Formula  Symmetry  Case  Functional  Conduction-band effective mass [m_0]
Ca3Ni2O14Si4  C2/c, no. 15  -  r2SCAN+U  14.00
AgK3Se2  R-3c, no. 167  -  r2SCAN+rVV10  0.38
KCmSiSe4  P2_1, no. 4  -  r2SCAN+rVV10  19.00
NaCdI3  R-3  -  DFT (LDA)  0.23
F6MgTa  C2/m, no. 12  -  DFT-r2SCAN  18.00
MgTiSiO5  Cc  -  DFT-r2SCAN  3.10
CdHgMg2Te4  I-4, no. 82  +3% equibiaxial strain in (001), other strain components zero  WC  0.10
Tl4Y3NpS8  R-3m  -  r2SCAN+rVV10  0.98
FSeY  C2/m, no. 12  -  rev-vdW-DF2  0.70
Cl6Fr2HoK  Fm-3m, no. 225  -  r2SCAN+rVV10  0.39
Pb6S5Se  C2/m, no. 12  -  r2SCAN+rVV10  0.19
GeO6Rb2Te  R3, no. 146  -  DFT-r2SCAN  0.50